formula, symmetry, case, method, remark, result, measured
Al2TeSe2, I41md, -, r²SCAN+rVV10, -, vib. entropy (50 K) 27.0 J/(mol K); vib. entropy (100 K) 65.0 J/(mol K); vib. entropy (200 K) 125.0 J/(mol K); vib. entropy (298 K) 168.0 J/(mol K); vib. entropy (600 K) 250.5 J/(mol K); vib. entropy (1000 K) 313.0 J/(mol K), -
lanthanum manganese rhodium silicide LaMnRhSi2, I-4m2, -, r²SCAN, -, E above hull 0.0 meV per atom; atomisation energy per atom 5.27 eV per atom; D(EF) 0.41 per eV per atom; bare electronic specific heat coefficient γ 4.85 mJ/(mol K²); density ρ 6.59 g cm⁻³, -
Ca8In3, P-1, -, r²SCAN, -, E above hull 0.0 meV per atom; atomisation energy per atom 2.59 eV per atom; D(EF) 0.32 per eV per atom; bare electronic specific heat coefficient γ 8.2 mJ/(mol K²); density ρ 3.01 g cm⁻³, -
strontium manganese iron oxide Sr6Mn3FeO14, Amm2, -, r²SCAN+U, -, E above hull 14 meV per atom; D(EF) 0.05 per eV per atom; bare electronic specific heat coefficient γ 2.9 mJ/(mol K²); density ρ 5.50 g cm⁻³, -
yttrium platinum germanide Y4PtGe8, Pmm2, -, r²SCAN, -, E above hull 61 meV per atom; atomisation energy per atom 4.80 eV per atom; D(EF) 0.33 per eV per atom; bare electronic specific heat coefficient γ 10.0 mJ/(mol K²); density ρ 6.92 g cm⁻³; formation enthalpy with spin-orbit coupling -0.707 eV per atom, -
Co2O(PO4), I41/amd, -, r²SCAN+U, -, vib. entropy (50 K) 6.4 J/(mol K); vib. entropy (100 K) 30.4 J/(mol K); vib. entropy (200 K) 88.0 J/(mol K); vib. entropy (298 K) 138.4 J/(mol K); vib. entropy (600 K) 251.2 J/(mol K); vib. entropy (1000 K) 345.6 J/(mol K), -
Ge-Ba-Si-O glass (cation ratio Ge:Ba:Si = 39:37:24), -, -, r²SCAN+rVV10, a learned potential made the glass, vibrational entropy at 300 K 2.66 k_B per atom; zero-point energy per atom 74.0 meV per atom, -
V2CSb, P63/mmc, "+4.5% biaxial strain in the (0001) plane, other dimensions held", PBEsol+DMFT, -, linear specific heat coefficient γ 11.948 mJ/(mol K²), -
Sc3CBi, Pm-3m, -, "r²SCAN, quasi-harmonic to first order, at constant pressure, with the electrons' part, if any", -, "CP (r²SCAN, T = 300 K) 114.5 J/(mol K)", -
Ti2Cr3Co, R-3m, -, r²SCAN, -, E above hull 163 meV per atom; atomisation energy per atom 4.07 eV per atom; D(EF) 0.79 per eV per atom; bare electronic specific heat coefficient γ 11.16 mJ/(mol K²); density ρ 6.45 g cm⁻³, -
Fe2IrAl3, P4/mmm, "(110) surface, 6.2 Å film", PBEsol+DMFT, -, linear specific heat coefficient γ 73.32 mJ/(mol K²), -
Si3BAs5, C2/m, -, "r²SCAN, harmonic", -, "upper-to-lower edge frequency ratio of the lowest phonon band gap (r2SCAN, 1 if no gap) 1.09; zero-point energy (ZPE) calculated with r2SCAN 51.2 meV per atom; r²SCAN-calculated S_vib at 298 K 231.3 J/(mol K)", -
Au4Al alloyed with Pt at 8 of 16 Au positions and Ga at 1 of 4 Al positions, -, -, r²SCAN, it fails the test of stability, ΔV/V on formation from the elements -2.12 %; enthalpy of formation -0.358 eV/atom; energy relative to the lowest-energy decomposition products 0.13 eV/atom, -
W5Ta4Co, P4/mmm, on the lattice of Nb5Ta4Co, PBEsol+DMFT, -, linear specific heat coefficient γ 48.24 mJ/(mol K²), -
Zr-Rh-Ga compound ZrRhGa4, Cmcm, -, r²SCAN, -, E above hull 107 meV per atom; atomisation energy per atom 4.27 eV per atom; D(EF) 0.34 per eV per atom; bare electronic specific heat coefficient γ 4.74 mJ/(mol K²); density ρ 7.87 g cm⁻³, -
iron cobalt carbide FeCoC, P21212, superlattice with a 2 + 2 repeat, PBEsol+DMFT, -, linear specific heat coefficient γ 19.431 mJ/(mol K²), -
hcp Pd, P63/mmc, -, r²SCAN, -, lowest zone-centre optic mode frequency (negative when imaginary) 62.50 1/cm; direction-averaged CLTE at 300 K 12.16 ×10⁻⁶ K⁻¹; basal-plane linear expansion coefficient α⊥ at 300 K 13.39 ×10⁻⁶ K⁻¹; linear thermal expansion coefficient parallel to the c axis at 300 K 9.704 ×10⁻⁶ K⁻¹; heat-capacity-weighted average of the mode Grüneisen parameters at 300 K 2.403; Cp at 300 K 26.01 J/(mol K), "Pd (Fm-3m): linear thermal expansion coefficient 11.8 10⁻⁶/K (296 K, annealed), linear thermal expansion coefficient 11.9 10⁻⁶/K (273 to 373 K, mean coefficient), linear thermal expansion coefficient 11.7 10⁻⁶/K (annealed), Grüneisen parameter 2.18 (at normal volume (V/V0 = 1)), heat capacity 26 J/(mol K) (300 K)"
Ti4O5, I4/m, +2% biaxial strain in the (001) plane, PBEsol+DMFT, -, linear specific heat coefficient γ 15.192 mJ/(mol K²), -
La-Ni-Sn compound La4Ni2Sn5, C2/m, -, r²SCAN, -, E above hull 0.0 meV per atom; atomisation energy per atom 4.53 eV per atom; D(EF) 0.53 per eV per atom; bare electronic specific heat coefficient γ 13.9 mJ/(mol K²); density ρ 7.29 g cm⁻³; formation enthalpy with spin-orbit coupling -0.779 eV per atom, -
Rh-Pd-Cu compound RhPd15Cu4, P4/mmm, -, r²SCAN, -, E above hull 17 meV per atom; atomisation energy per atom 4.16 eV per atom; D(EF) 1.06 per eV per atom; bare electronic specific heat coefficient γ 50.0 mJ/(mol K²); density ρ 11.37 g cm⁻³, -
lanthanum scandium silicide La2ScSi2, Immm, -, r²SCAN, -, E above hull 29 meV per atom; atomisation energy per atom 4.98 eV per atom; D(EF) 0.51 per eV per atom; bare electronic specific heat coefficient γ 6.00 mJ/(mol K²); density ρ 4.88 g cm⁻³, -
Cr-Pd-Pt compound Cr2PdPt5, Pbam, -, r²SCAN, -, E above hull 16 meV per atom; atomisation energy per atom 5.24 eV per atom; D(EF) 1.24 per eV per atom; bare electronic specific heat coefficient γ 23.44 mJ/(mol K²); density ρ 16.57 g cm⁻³; formation enthalpy with spin-orbit coupling -0.298 eV per atom, -
calcium silver arsenide CaAgAs, P-62m, -, r²SCAN, -, E above hull 0.0 meV per atom; atomisation energy per atom 3.51 eV per atom; D(EF) 0.003 per eV per atom; bare electronic specific heat coefficient γ 0.024 mJ/(mol K²); density ρ 5.77 g cm⁻³, -
LaCoPO (lanthanum cobalt phosphide oxide), P4/nmm, -, r²SCAN, -, E above hull 0.0 meV per atom; atomisation energy per atom 5.82 eV per atom; D(EF) 0.22 per eV per atom; bare electronic specific heat coefficient γ 2.12 mJ/(mol K²); density ρ 6.22 g cm⁻³, -
Cr-Zn-Ga compound Cr2Zn9Ga3, P-3m1, -, r²SCAN, -, E above hull 54 meV per atom; atomisation energy per atom 2.06 eV per atom; D(EF) 0.44 per eV per atom; bare electronic specific heat coefficient γ 14.7 mJ/(mol K²); density ρ 6.96 g cm⁻³, -
TaRhCoPt, Pmmm, "+1% uniaxial strain along [001], other dimensions held", PBEsol+DMFT, -, linear specific heat coefficient γ 13.288 mJ/(mol K²), -
Rh-Pt compound RhPt3, Pm-3m, -, PBEsol+DMFT, -, linear specific heat coefficient γ 20.244 mJ/(mol K²), -
titanium chromium cobalt germanide Ti4CrCo10Ge5, R-3m, -, r²SCAN, -, E above hull 0.0 meV per atom; atomisation energy per atom 4.87 eV per atom; D(EF) 0.25 per eV per atom; bare electronic specific heat coefficient γ 11.8 mJ/(mol K²); density ρ 8.22 g cm⁻³, -
Ta4VC2N3, P3m1, -, PBEsol+DMFT, -, linear specific heat coefficient γ 12.32 mJ/(mol K²), -
hafnium tantalum carbide HfTa3C2, P-3m1, -, "r²SCAN, quasi-harmonic to first order, at constant pressure, with the electrons' part, if any", -, "CP (r²SCAN, T = 300 K) 123.0 J/(mol K)", -
Ru-Rh-Al compound Ru4RhAl5, P4/mmm, -, r²SCAN, -, E above hull 7 meV per atom; atomisation energy per atom 5.68 eV per atom; D(EF) 0.64 per eV per atom; bare electronic specific heat coefficient γ 15.2 mJ/(mol K²); density ρ 8.05 g cm⁻³, -
vanadium molybdenum platinum sulfide VMo2PtS8, P2/m, lattice fixed to that of VMo2PtSe8, PBEsol+DMFT, -, linear specific heat coefficient γ 39.47 mJ/(mol K²), -